Calculated properties

When Ca$_3$Ag$_2$Al$_7$ (R$\bar{3}$m, #166) is calculated with RPBE, the N adsorption energy (RPBE) is -0.90 eV.